Formula	Space group	Method	Result
CrNbF6	I4/mmm	r²SCAN+U shifted to the HSE06 gap	refractive index at long wavelengths 1.50; electronic permittivity 2.26; refractive index at 589 nm 1.53; birefringence at long wavelengths 0.036; birefringence at 589 nm 0.040; onset of direct absorption at 1 per μm 3.97 eV
monoclinic C10S2Cl6	#7	r²SCAN+rVV10 shifted to the HSE06 gap	refractive index at long wavelengths 2.10; electronic permittivity 4.41; refractive index at 589 nm 2.29; birefringence at long wavelengths 0.526; birefringence at 589 nm 0.685; onset of direct absorption at 1 per μm 2.73 eV
FrKMnBr4	P21/m	r²SCAN+U+rVV10 shifted to the HSE06 gap	refractive index at long wavelengths 1.74; electronic permittivity 3.04; refractive index at 589 nm 1.77; birefringence at long wavelengths 0.020; birefringence at 589 nm 0.022; Abbe number 33
orthorhombic FrCuPuSe3	#63	r²SCAN+rVV10 shifted to the HSE06 gap	refractive index at long wavelengths 2.83; electronic permittivity 8.02; birefringence at long wavelengths 0.808; birefringence at 589 nm 1.052; onset of direct absorption at 1 per μm 1.29 eV
Cs3NaSi4	Cmcm	r²SCAN shifted to the HSE06 gap	refractive index at long wavelengths 2.65; electronic permittivity 7.02; refractive index at 589 nm 3.26; birefringence at long wavelengths 0.063; birefringence at 589 nm 0.183; onset of direct absorption at 1 per μm 2.13 eV
rhombohedral Cu2TeCl6	#148	r²SCAN shifted to the HSE06 gap+SOC	refractive index at long wavelengths 2.37; electronic permittivity 5.63; refractive index at 589 nm 2.73; birefringence at long wavelengths 0.270; birefringence at 589 nm 0.453; onset of direct absorption at 1 per μm 2.48 eV
triclinic ZnMo2O4	#1	r²SCAN+U shifted to the HSE06 gap	refractive index at long wavelengths 2.29; electronic permittivity 5.25; refractive index at 589 nm 2.39; birefringence at long wavelengths 0.032; birefringence at 589 nm 0.043; onset of direct absorption at 1 per μm 3.07 eV
Sn2SeS	Pmn21	r²SCAN+rVV10 shifted to the HSE06 gap	refractive index at long wavelengths 3.67; electronic permittivity 13.5; refractive index at 589 nm 5.02; birefringence at long wavelengths 0.195; birefringence at 589 nm 1.121; onset of direct absorption at 1 per μm 1.49 eV
triclinic C7H5NOS	#2	r²SCAN+rVV10 shifted to the HSE06 gap	refractive index at long wavelengths 1.91; electronic permittivity 3.64; refractive index at 589 nm 1.98; birefringence at long wavelengths 0.417; birefringence at 589 nm 0.488; Abbe number 15
monoclinic KMn3AlO8	#8	r²SCAN+U shifted to the HSE06 gap	refractive index at long wavelengths 2.31; electronic permittivity 5.35; refractive index at 589 nm 2.44; birefringence at long wavelengths 0.150; birefringence at 589 nm 0.165; Abbe number 13
monoclinic La5Os2O12	#12	r²SCAN shifted to the HSE06 gap	refractive index at long wavelengths 2.33; electronic permittivity 5.44; refractive index at 589 nm 1.97; birefringence at long wavelengths 0.502; birefringence at 589 nm 1.132; onset of direct absorption at 1 per μm 1.68 eV
cubic Fr2ZnF6	#225	r²SCAN shifted to the HSE06 gap	refractive index at long wavelengths 1.79; electronic permittivity 3.19; refractive index at 589 nm 2.84; onset of direct absorption at 1 per μm 2.09 eV; calculated onset above band gap 0.00 eV; onset of direct absorption at 10 per μm 2.13 eV
CsK2MgF5	Immm	r²SCAN shifted to the HSE06 gap	refractive index at long wavelengths 1.44; electronic permittivity 2.09; refractive index at 589 nm 1.45; birefringence at long wavelengths 0.006; birefringence at 589 nm 0.006; Abbe number 98
monoclinic C5H9NOS	#14	r²SCAN+rVV10 shifted to the HSE06 gap	refractive index at long wavelengths 1.66; electronic permittivity 2.77; refractive index at 589 nm 1.69; birefringence at long wavelengths 0.207; birefringence at 589 nm 0.233; Abbe number 34
monoclinic CsTlHgCl4	#11	r²SCAN+rVV10 shifted to the HSE06 gap	refractive index at long wavelengths 1.89; electronic permittivity 3.57; refractive index at 589 nm 1.94; birefringence at long wavelengths 0.104; birefringence at 589 nm 0.114; Abbe number 23
monoclinic InCrBr3	#14	r²SCAN+U+rVV10 shifted to the HSE06 gap	refractive index at long wavelengths 2.18; electronic permittivity 4.74; refractive index at 589 nm 2.31; birefringence at long wavelengths 0.106; birefringence at 589 nm 0.120; onset of direct absorption at 1 per μm 2.47 eV